First-principles data

Formula, Symmetry, System, Theory, Remark, Result
Ge₀.₈₇₅Pd₀.₁₂₅S, Pnma, randomly mixed alloy, r2SCAN+rVV10, "The cell didn't keep the structure that is given, since its atoms moved up to 1.1 Å from their sites, so its values are those of a distorted form", heat of mixing 37.1 meV atom⁻¹; ΔH_mix/[x(1 − x)] 0.679 eV per shared site; net spin magnetization 0.00 Bohr magnetons per atom; volumetric mass density 4.37 g/cm³; departure of the cell volume from Vegard's law (positive if larger) 1.6 %
LaCu0.125Ga0.875O3, R-3c, random alloy, r2SCAN meta-GGA, -, heat of mixing 7.4 meV atom⁻¹; ΔH_mix/[x(1 − x)] 0.339 eV per shared site; net spin magnetization 0.00 Bohr magnetons per atom; volumetric mass density 7.22 g/cm³; departure of the cell volume from Vegard's law (positive if larger) 0.2 %
Nb0.5Ta0.5S3, P21/m, random alloy, r2SCAN+rVV10, -, heat of mixing -2.6 meV atom⁻¹; ΔH_mix/[x(1 − x)] -0.041 eV per shared site; volumetric mass density 5.15 g/cm³; departure of the cell volume from Vegard's law (positive if larger) 0.0 %
YGe₀.₂₃₃Ga₀.₇₆₇, Cmcm, randomly mixed alloy, r2SCAN meta-GGA, -, heat of mixing -19.8 meV atom⁻¹; ΔH_mix/[x(1 − x)] -0.221 eV per shared site; net spin magnetization 0.16 Bohr magnetons per atom; volumetric mass density 5.61 g/cm³; departure of the cell volume from Vegard's law (positive if larger) -0.2 %
Al3.75Ru0.25C3, R-3m, random alloy, r2SCAN meta-GGA, -, heat of mixing 80.4 meV atom⁻¹; ΔH_mix/[x(1 − x)] 2.401 eV per shared site; net spin magnetization 0.00 Bohr magnetons per atom; volumetric mass density 3.34 g/cm³; departure of the cell volume from Vegard's law (positive if larger) 0.7 %
MoS1.256O0.744, R3m, random alloy, r2SCAN+rVV10, -, heat of mixing 57.1 meV atom⁻¹; ΔH_mix/[x(1 − x)] 0.366 eV per shared site; volumetric mass density 5.01 g/cm³; departure of the cell volume from Vegard's law (positive if larger) 7.4 %
Ca2Ga1.786Al0.214O5, Ima2, random alloy, r2SCAN meta-GGA, -, heat of mixing 0.2 meV atom⁻¹; ΔH_mix/[x(1 − x)] 0.011 eV per shared site; volumetric mass density 4.47 g/cm³; departure of the cell volume from Vegard's law (positive if larger) -0.1 %